According to r²SCAN+U, Mn2CrNpO8 [Cmm2] has a magnitude of the Cr spin magnetic moment with spin-orbit coupling of 2.28 μB and a magnitude of the Np spin magnetic moment with spin-orbit coupling of 0.90 μB.

At the r²SCAN level, Hf2CrSi2 [C2/m] shows a magnitude of the Cr spin magnetic moment with spin-orbit coupling of 2.33 μB.

According to r²SCAN, NiPd6Pt [P4/mmm] has a magnitude of the Ni spin magnetic moment with spin-orbit coupling of 1.14 μB, a magnitude of the Pt spin magnetic moment with spin-orbit coupling of 0.25 μB and a net spin magnetic moment including spin–orbit interaction of 3.05 μB per formula unit.

At the r²SCAN level, TaNbVMo [Imm2] shows a magnitude of the V spin magnetic moment with spin-orbit coupling of 0.54 μB and a net spin magnetic moment including spin–orbit interaction of 0.54 μB per formula unit.

At the r²SCAN level, LuPa2O6 [Immm] shows a magnitude of the Pa spin magnetic moment with spin-orbit coupling of 0.28 μB and a net spin magnetic moment including spin–orbit interaction of 0.75 μB per formula unit.

At the r²SCAN level, Ta3Mn8Ga [P3m1] shows a magnitude of the Ta spin magnetic moment with spin-orbit coupling of 0.11 μB.

At the r²SCAN level, Pd4Pt3Au2 [C2/m] shows a magnitude of the Pd spin magnetic moment with spin-orbit coupling of 0.00 μB, a magnitude of the Pt spin magnetic moment with spin-orbit coupling of 0.00 μB and a net spin magnetic moment including spin–orbit interaction of 0.00 μB per formula unit.

According to r²SCAN+U, NiPtF6 [P-31c] has a magnitude of the Ni spin magnetic moment with spin-orbit coupling of 1.74 μB and a net spin magnetic moment including spin–orbit interaction of 1.99 μB per formula unit.

According to r²SCAN, ZrWMn [Imma] has a magnitude of the Zr spin magnetic moment with spin-orbit coupling of 0.17 μB and a magnitude of the Mn spin magnetic moment with spin-orbit coupling of 2.47 μB.

At the r²SCAN level, Na2Cr2SnS6 [C2/m] shows a magnitude of the Cr spin magnetic moment with spin-orbit coupling of 2.76 μB.

According to r²SCAN+U, K2PbPuCl8 [P2/m] has a magnitude of the Pu spin magnetic moment with spin-orbit coupling of 3.68 μB and a net spin magnetic moment including spin–orbit interaction of 3.86 μB per formula unit.

According to r²SCAN, Ti2VSn [Ama2] has a magnitude of the V spin magnetic moment with spin-orbit coupling of 1.80 μB.

At the r²SCAN+rVV10 level, RaGdAuSe3 [Cmcm] shows a magnitude of the Gd spin magnetic moment with spin-orbit coupling of 6.95 μB.

At the r²SCAN+U level, BiCrGeO5 [P-1] shows a magnitude of the Cr spin magnetic moment with spin-orbit coupling of 2.37 μB.

At the r²SCAN level, V3Sn [Pm-3n] shows a magnitude of the V spin magnetic moment with spin-orbit coupling of 1.51 μB.

At the r²SCAN level, LiYb2Pt2 [Immm] shows a magnitude of the Yb spin magnetic moment with spin-orbit coupling of 0.18 μB.

At the r²SCAN level, Gd3TaO7 [Cmcm] shows a magnitude of the Gd spin magnetic moment with spin-orbit coupling of 6.82 μB and a net spin magnetic moment including spin–orbit interaction of 6.97 μB per formula unit.

At the r²SCAN level, SrInIrO6 [P-31c] shows a magnitude of the Ir spin magnetic moment with spin-orbit coupling of 0.67 μB and a net spin magnetic moment including spin–orbit interaction of 1.81 μB per formula unit.

At the r²SCAN+U level, RbLiUCl5 [C2/c] shows a magnitude of the U spin magnetic moment with spin-orbit coupling of 2.61 μB and a net spin magnetic moment including spin–orbit interaction of 2.90 μB per formula unit.

At the r²SCAN level, KCoTaS3 [P2_1/m] shows a magnitude of the Co spin magnetic moment with spin-orbit coupling of 1.46 μB, a magnitude of the Ta spin magnetic moment with spin-orbit coupling of 0.20 μB and a net spin magnetic moment including spin–orbit interaction of 1.17 μB per formula unit.

At the r²SCAN level, Ti2PtAgAl2 [P-6m2] shows a magnitude of the Ti spin magnetic moment with spin-orbit coupling of 0.65 μB and a net spin magnetic moment including spin–orbit interaction of 1.73 μB per formula unit.

According to r²SCAN+U, NaNpO3 [Cc] has a magnitude of the Np spin magnetic moment with spin-orbit coupling of 1.64 μB and a net spin magnetic moment including spin–orbit interaction of 1.89 μB per formula unit.

At the r²SCAN level, Y3Au [Cmcm] shows a magnitude of the Y spin magnetic moment with spin-orbit coupling of 0.17 μB and a net spin magnetic moment including spin–orbit interaction of 1.46 μB per formula unit.

At the r²SCAN level, A15 Cr3Ir shows a magnitude of the Cr spin magnetic moment with spin-orbit coupling of 2.04 μB.